Calculated properties

VAlO4 (space group F-43m) by PBEsol → cell volume V 506.3 Å³, number of atoms in the cell 24
MoVSe2Te2 (space group P-6m2) by rVV10 → volume of the conventional unit cell (Z = 1) 142.7 Å³
ordered HgS0.2Se0.8 (space group R3m) by PET-OMat-S (machine-learned potential) → cell volume (hexagonal axes) 901.2 Å³, number of atoms in the cell 30
Na2HPO3·5H2O (space group Pmn21) by r²SCAN+rVV10 → unit cell volume (44 atoms) 406.1 Å³
Li3NbSeTe3 (space group R3m) by MACE-MPA-0+D3(BJ) (machine-learned potential) → volume of the unit cell (hexagonal axes, Z = 3) 759.4 Å³, volume per atom 31.64 Å³
Sr4Bi2O (space group I4/mmm) by PBEsol → volume of the unit cell 431.5 Å³, number of atoms in the cell 14
ordered Mg0.5Cd0.5S (space group Pc) by PET-OMat-S+D3(BJ) (machine-learned potential) → unit cell volume 180.0 Å³, number of atoms in the cell 8
SrNi6P2 (space group Cmmm) by r2SCAN → unit cell volume (Z = 2) 252.7 Å³
Mg3CaO2S2 (space group C2) by LDA → unit cell volume 255.7 Å³, number of atoms in the cell 16
Cs3AlTi2O7 (space group C2/c) by r2SCAN → volume of the conventional unit cell 1070 Å³, number of formula units Z 4
Ti4RuPd (space group P4/mmm) by MACE-MPA-0 (machine-learned potential) → unit cell volume 93.89 Å³, number of formula units Z 1, volume per atom 15.65 Å³
Ru4TiGe3 (space group Pmmm) by mBEEF → conventional cell volume 108.1 Å³, number of atoms in the cell 8
Sn3Si4C3 (space group R3m) by PET-OMat-S (machine-learned potential) → unit-cell volume (hexagonal axes, Z = 3) 542.5 Å³, volume per atom 18.08 Å³
VTi5C6 (space group C2/m) by r2SCAN → conventional cell volume (Z = 2) 237.6 Å³
Zn2SnGeN4 (space group Pc) by PET-MAD-S 1.6 (machine-learned potential) → unit cell volume 198.1 Å³, number of formula units Z 2
ordered Zr0.5Ti0.5N (space group P4/mmm) by r2SCAN → cell volume 43.70 Å³, number of atoms in the cell 4
NbHfN2 (space group P-6m2) by PBEsol → unit cell volume (4 atoms) 43.60 Å³, volume per atom 10.90 Å³
Ag2SrSi2 (space group I4/mmm) by PBEsol → unit cell volume 195.5 Å³, number of atoms in the cell 10
Tl3GaO4Cl4 (space group Fmm2) by r²SCAN+D3(BJ) → unit cell volume 951.5 Å³, number of formula units Z 4
TlGdS2 (space group R-3m) by PET-OMat-S (machine-learned potential) → unit cell volume (hexagonal axes, 12 atoms) 325.1 Å³, volume per atom 27.09 Å³
Ni4FeMn3 (space group P4/mmm) by PET-OMat-S (machine-learned potential) → volume of the conventional unit cell (Z = 1) 96.03 Å³
tetragonal PbTiO3 (space group P4mm) by PBEsol → cell volume V 62.84 Å³, number of formula units Z 1
thenardite-type Cd2SiO4 by RPBE → conventional cell volume 759.4 Å³, number of formula units Z 8
BaPtTeS6 (space group P-31m) by PBEsol → unit cell volume 465.6 Å³, number of atoms in the cell 18